Calculations on GdRuRhGe2 (I-4m2) with r²SCAN yield a cell volume per atom of 18 A^3/atom.